AgTa₂ in Fmmm by PET-OMAD-S (machine-learned potential) → volume of the conventional unit cell (12 atoms) 206.5 Å³
FeRuNaP₂ in I4̄m2 by PET-OMat-S (machine-learned potential) → unit cell volume 148.7 Å³, number of formula units Z 2
indium niobate in I4̄m2 by MACE-MPA-0+D3(BJ) (machine-learned potential) → unit cell volume 172.4 Å³, number of atoms in the cell 12
GaPtLi₂ in F4̄3m by DFT (PBEsol) → cell volume V 218.2 Å³, number of atoms in the cell 16, volume per atom 13.64 Å³
Sc₆Mg₂N in Fm3̄m by DFT (PBEsol) → unit-cell volume (36 atoms) 741.8 Å³
Al₃Mn₂ in I4/mmm by PET-OMat-S (machine-learned potential) → cell volume (10 atoms) 131.1 Å³, volume per atom 13.11 Å³
WNb₂ZrC₄ in R3m by HSE06 hybrid DFT → volume of the unit cell (hexagonal axes) 268.6 Å³, number of formula units Z 3
LaBa₂Li₂N₃ in P3m1 by r2SCAN meta-GGA → unit-cell volume 165.8 Å³, number of formula units Z 1, volume per atom 20.73 Å³
Na2MnSnS4 in I-4 by PET-OMat-S (machine-learned potential) → unit-cell volume (16 atoms) 417.2 Å³
SnHfO₄ in I4₁/amd by DFT (PBEsol) → unit cell volume (Z = 4) 310.3 Å³
CsCl-type TlI in Pm-3m by rev-vdW-DF2 → cell volume (Z = 1) 74.40 Å³
GaCaON in Pca2₁ by HSE06 hybrid DFT → cell volume (Z = 4) 223.5 Å³
lithium scandate in P6₃/mmc by MACE-MPA-0 (machine-learned potential) → volume of the unit cell 102.6 Å³, number of formula units Z 2
Cr₂Nb₂CN in P4mm by r2SCAN meta-GGA → conventional cell volume 67.73 Å³, number of formula units Z 1, volume per atom 11.29 Å³
Au₂La₈CsGe₂As₅Te₂ in P3̄m1 by r2SCAN+rVV10 → volume of the unit cell (Z = 1) 614.0 Å³
Y₂LaCaAs₄ in P2/m by r2SCAN+rVV10 → cell volume V (Z = 1) 209.8 Å³